anatase (TiO2), N_O-N_O pair
functional: HSE06
remark: N_O–N_O(+8) has rearranged away from the named sites; N_O–N_O(+8) may not be converged; a level of N_O–N_O may be missing
metastable ε(7+/8+) − E_v: 1.23 eV
metastable E_c − ε(7+/8+): 2.41 eV

2H-AlN, V_N-B_Al pair
functional: r2SCAN
remark: B_Al–v_N can rearrange into a lower defect
metastable ε(2-/1-) − E_v: 4.95 eV

sphalerite ZnTe, N_Te-Cl_Te pair
functional: HSE06
remark: the host may rearrange around Cl_Te–N_Te(-2)
metastable ε(2-/1-) − E_v: 1.68 eV
metastable E_c − ε(2-/1-): 0.56 eV

hafnon (HfSiO4), B_Si-B_Si pair
functional: r2SCAN
remark: the host may rearrange around B_Si–B_Si(+1); a lower state of B_Si–B_Si(+1) may be missing; the host may rearrange around B_Si–B_Si(0)
metastable ε(0/1+) − E_v: 0.88 eV

ZB InP, V_P-N_P pair
functional: r2SCAN
metastable ε(2+/3+) − E_v: 0.15 eV
metastable ε(1+/2+) − E_v: -0.19 eV
metastable ε(0/1+) − E_v: 0.76 eV
metastable ε(1-/0) − E_v: 0.68 eV

cubic ZnSe, V_Se-Cl_Se pair
functional: r2SCAN
remark: the host may rearrange around Cl_Se–v_Se(+1)
metastable ε(1+/2+) − E_v: 0.11 eV

zincblende SiGe, H_i-B_Ge pair, chemically ordered alloy
functional: r2SCAN
metastable ε(2-/1-) − E_v: 0.65 eV

wurtzite ZnO [P63mc], Si on Zn's site next to a vacancy of O
functional: HSE06
remark: Si_Zn–v_O(+4) may not be converged
metastable ε(3+/4+) − E_v: 1.59 eV
metastable E_c − ε(3+/4+): 0.94 eV

monoclinic ZrO2 [P21/c], C on O's site next to Ga on Zr's site
functional: r2SCAN
remark: the host may rearrange around C_O–Ga_Zr(+5); C_O–Ga_Zr(+5) may not be converged
metastable ε(4+/5+) − E_v: 2.29 eV

4H-SiC [P63mc], Cl on C's site next to interstitial N
functional: HSE06
remark: Cl_C–N_i(+2) is lower with its parts further apart
metastable ε(1+/2+) − E_v: 1.46 eV
metastable E_c − ε(1+/2+): 1.68 eV

HfZrO4 [Pc], Ga_Hf-Al_Hf pair, chemically ordered alloy
functional: HSE06
remark: the host may rearrange around Al_Hf–Ga_Hf(0)
metastable ε(1-/0) − E_v: 2.03 eV
metastable E_c − ε(1-/0): 3.55 eV

wurtzite BeO [P6_3mc], H_i-F_O pair
functional: HSE06
metastable ε(2-/1-) − E_v: 8.01 eV
metastable E_c − ε(2-/1-): 1.57 eV
metastable ε(3-/2-) − E_v: 9.52 eV
metastable E_c − ε(3-/2-): 0.05 eV

alpha-Al2O3 [R-3c], C_Al
functional: r2SCAN
metastable ε(2-/1-) − E_v: 5.25 eV

Si2N2O [Cmc2_1], H_i-V_Si pair
functional: PBE0
remark: the host may rearrange around v_Si–H_i(+1); the host may rearrange around v_Si–H_i(0); v_Si–H_i(0) may not be converged
metastable ε(0/1+) − E_v: 2.36 eV

quartz-type GeO2, V_O-V_Ge pair
functional: HSE06
remark: the host may rearrange around v_Ge–v_O(-4); v_Ge–v_O(-4) may not be converged; v_Ge–v_O can rearrange into a lower defect
metastable ε(4-/3-) − E_v: 5.12 eV
metastable E_c − ε(4-/3-): 0.35 eV

monoclinic HfO2 [P21/c], Ti on Hf's site next to interstitial N
functional: HSE06
remark: Ti_Hf–N_i can rearrange into a lower defect
metastable ε(3+/4+) − E_v: 0.24 eV
metastable E_c − ε(3+/4+): 5.45 eV
metastable ε(0/1+) − E_v: 2.79 eV
metastable E_c − ε(0/1+): 2.89 eV
metastable ε(1-/0) − E_v: 2.53 eV
metastable E_c − ε(1-/0): 3.15 eV